r²SCAN+rVV10 run on C9H15NO8 (P21) finished: conduction-band density-of-states effective mass = 4.6 m_e, N_c at 300 K = 2.5e+20 cm^-3, energy distance from the lowest conduction band to the next = 0.00 eV, effective mass of a hole (m*_h) = 6.1 m_e, m_dh* = 10 m_e, 300 K effective density of valence-band states N_V = 8.5e+20 cm^-3
r²SCAN+rVV10 run on Ag₂HgGeSe₄ (I4̄2m), (110) slab, half a layer of Ag termination above Se finished: specific surface energy = 0.46 J/m^2
r²SCAN run on Ba₄B₈TeO₁₉ (Cc) finished: occupation n_5p per Ba atom = 5.9, occupied Ba 5p band center relative to the valence band maximum = -10.30 eV, occupation n_2p per B atom = 1.1, occupied B 2p band center relative to the valence band maximum = -5.27 eV, occupation n_5s per Te atom = 0.7, occupied Te 5s band center relative to the valence band maximum = -9.55 eV
r²SCAN run on BaAsF₅ (Pbcm) finished: rms atomic displacement of barium per Cartesian direction at 0 K = 0.039 Å, rms atomic displacement of arsenic per Cartesian direction at 0 K = 0.044 Å, rms atomic displacement of fluorine per Cartesian direction at 0 K = 0.074 Å
HSE06 run on Pd2MoO6 (P42/mnm) finished: computed minimum vertical gap between the valence and conduction bands = 1.12 eV
r²SCAN run on shandite Co₃InSnS₂ finished: average frequency weighted by the Co partial VDOS = 219 1/cm, average frequency weighted by the In partial VDOS = 112 1/cm, average frequency weighted by the Sn partial VDOS = 123 1/cm, average frequency weighted by the S partial VDOS = 318 1/cm
HSE06 + spin-orbit coupling run on MgCdSeS (R3m), electrons finished: (S²σ/τ)_max at T = 300 K = 1.7 ×10¹⁰ W/(m K² s), (S²σ/τ)_max at T = 600 K = 4.8 ×10¹⁰ W/(m K² s), (S²σ/τ)_max at T = 900 K = 8.6 ×10¹⁰ W/(m K² s)
r²SCAN+U run on LiCaCeCl₆ (lithium calcium cerium chloride) (P3̄1c) finished: magnitude of e²qQ/h at the Ca site = 0.080 MHz, highest Ca NQR frequency = 0.017 MHz, Cl-site V_zz = -4.47 ×10²¹ V/m², quadrupole asymmetry parameter for chlorine = 0.90, magnitude of e²qQ/h at the Cl site = 8.82 MHz, highest Cl NQR frequency = 4.98 MHz
LDA run on Hf₄InC₂As (P6̄m2), (112̄0) slab, d_slab = 6.7 Å finished: E_vac − E_F = 3.87 eV
LDA run on intermetallic Ti₃Ru₂Fe (P4/mmm) (remark: doubtful: it includes the strain energy of another functional's geometry) finished: ΔH_f = -0.64 eV/atom
HSE06 + spin-orbit coupling run on orthorhombic inverse perovskite Ca₃GeO (Pnma), holes finished: Seebeck coefficient (1e+18 cm⁻³ doping, 300 K) = 353 μV/K, Seebeck coefficient (1e+19 cm⁻³ doping, 300 K) = 177 μV/K, Seebeck coefficient (1e+20 cm⁻³ doping, 300 K) = 74 μV/K
r²SCAN with HSE06 band edges run on CaTiSiO5 (C2/c), Ti on Ca's site (remark: further charges may be stable) finished: zero-phonon line for hole capture in charge state +1 = 2.95 eV, Franck-Condon shift d_FC for capture of a hole by a center of charge +1 = 1.27 eV, mean phonon energy ħω for hole capture at q = +1 = 60 meV, classical barrier height E_b for nonradiative h⁺ capture at q = +1 = 0.56 eV, vertical emission energy for radiative hole capture by the +1 state = 1.69 eV, emission linewidth at 300 K for hole capture by the +1 charge state = 0.72 eV
r²SCAN+U+rVV10 run on RbSrMnI₅ (rubidium strontium manganese iodide) (C2/c) finished: magnetization M = 0.00 Bohr magnetons per atom
HSE06 run on C₁₇H₁₅NO₄ (P1) finished: computed VBM–CBM gap = 3.50 eV
PBEsol run on zinc-blende HgSe (F-43m), +2% biaxial strain in the (110) plane finished: strain energy = 5.307 meV/atom, avg. in-plane stress (+ = tension) = 1.493 GPa
r²SCAN run on yttrium borate (Cmcm), at T = 600 K finished: κ_ph = 4.1 W/(m·K), isotope-pure lattice thermal conductivity (LTC) = 4.1 W/(m·K), lattice thermal conductivity κ_L for 100 nm grains = 3.2 W/(m·K), lattice thermal diffusivity = 1.3 mm²/s, constant-volume heat capacity = 3.26 MJ/(m³ K), heat-capacity-weighted anharmonic linewidth (% of frequency) = 3.5